First-principles data

According to HSE06 hybrid DFT, monoclinic Lu2SbO3Br3 (space group C2/m) has a calculated minimum direct band gap of 3.43 eV.
According to HSE06 hybrid DFT, trigonal K2Ga2Sb2O7 (space group P-3) has a calculated minimum direct band gap of 4.65 eV.
According to r2SCAN meta-GGA, elpasolite Cs2NaCeBr6 has a calculated minimum direct band gap of 1.17 eV.
According to r2SCAN meta-GGA, cubic AlAcO3 (space group Pm-3m) has a calculated minimum direct band gap of 4.73 eV.
At the HSE06 hybrid DFT level, cubic Rb2GeCl6 (space group Fm-3m) shows a calculated minimum direct band gap of 3.26 eV.
According to HSE06 hybrid DFT, cubic perovskite AgMgF3 has a calculated minimum direct band gap of 4.90 eV, a density of 5.11 g/cc and an energy relative to the most stable decomposition products of 12 meV per atom.
According to r2SCAN+U, spinel ZnFe2O4 (space group Fd-3m) has a calculated minimum direct band gap of 1.91 eV. In experiments on it, the smallest direct gap is 2.33 eV (spinel, ceramic, optical, partially inverted spinel, diffuse reflectance).
According to HSE06 hybrid DFT, rhombohedral LiHgAs2O6 (space group R-3) has a calculated minimum direct band gap of 3.93 eV.